Calculated properties

When orthorhombic Sr3VN3 (Cmcm) is calculated with GGA-PBEsol, the cell volume (28 atoms) is 512.5 Å³. We ran PET-OMat-S (machine-learned potential) on tetragonal Fe2ZnSi (P4/mmm) and found that its cell volume (4 atoms) is 45.78 Å³. When RbLiCd3O4 (Cm) is calculated with r2SCAN meta-GGA, the cell volume (18 atoms) is 278.8 Å³. When monoclinic In2AlAsP2 (C2) is calculated with r2SCAN+rVV10, the cell volume is 1173 Å³ and the number of formula units Z is 8. We ran HSE06+D3(BJ) on rhombohedral TiSn2S3Se3 (R3) and found that its cell volume (hexagonal axes) is 602.1 Å³ and its number of formula units Z is 3. We ran HSE06 hybrid DFT on orthorhombic Ag2CdSnS2Se2 (Fmm2) and found that its cell volume is 846.4 Å³ and its number of formula units Z is 4. When monoclinic BaCaAuO2Cl (P2/m) is calculated with GGA-PBEsol, the cell volume (Z = 2) is 261.4 Å³. When BaAg2VS4 (I222) is calculated with GGA-PBEsol, the cell volume is 357.7 Å³, the number of formula units Z is 2 and the volume per atom is 22.36 Å³. When tetragonal Hf2CN (P4/mmm) is calculated with AM05, the cell volume is 47.19 Å³, the number of atoms in the cell is 4 and the volume per atom is 11.80 Å³. When cubic NaCdIrH6 (F-43m) is calculated with PET-OMat-S (machine-learned potential), the cell volume (Z = 4) is 344.5 Å³ and the volume per atom is 9.570 Å³. When monoclinic Tl2ZnTiS4 (C2/m) is calculated with GGA-PBE, the cell volume is 355.8 Å³, the number of atoms in the cell is 16 and the volume per atom is 22.24 Å³. When orthorhombic AgHSe (Aem2) is calculated with r2SCAN+rVV10, the cell volume is 239.9 Å³, the number of atoms in the cell is 12 and the volume per atom is 19.99 Å³. We ran GGA-PBEsol on hexagonal CoMoP2 (P63/mmc) and found that its cell volume (Z = 2) is 102.4 Å³. When rhombohedral ScAuTe2 (R-3m) is calculated with r2SCAN meta-GGA, the cell volume (hexagonal axes, Z = 3) is 317.1 Å³. When rhombohedral Si5CGe4 (R3m) is calculated with GGA-PBEsol, the cell volume (hexagonal axes) is 569.3 Å³ and the number of atoms in the cell is 30. When monoclinic Ga3AlSb3As (Cm) is calculated with HISS, the cell volume is 430.3 Å³ and the number of atoms in the cell is 16. We ran r2SCAN+U on orthorhombic CsCuO2 (Cmcm) and found that its cell volume is 350.7 Å³, its number of atoms in the cell is 16 and its volume per atom is 21.92 Å³. We ran DFT-LDA on chalcopyrite AgGaSe2 and found that its cell volume (Z = 4) is 380.4 Å³. When orthorhombic Ti2BN (Cmcm) is calculated with r2SCAN meta-GGA, the cell volume (16 atoms) is 161.4 Å³. When trigonal Pt3Pd2 (P-3m1) is calculated with r2SCAN meta-GGA, the cell volume (Z = 1) is 75.68 Å³ and the volume per atom is 15.14 Å³. We ran r2SCAN meta-GGA on triclinic AuIn3O6 (P-1) and found that its cell volume is 123.6 Å³ and its number of atoms in the cell is 10. We ran GGA-PBEsol on orthorhombic AlInGa2P3As (Imm2) and found that its cell volume is 706.6 Å³, its number of atoms in the cell is 32 and its volume per atom is 22.08 Å³. We ran r2SCAN meta-GGA on La2PtSi (Amm2) and found that its cell volume is 207.5 Å³ and its number of atoms in the cell is 8. When monoclinic SbTe4 (C2/m) is calculated with rev-vdW-DF2, the cell volume (Z = 4) is 647.6 Å³.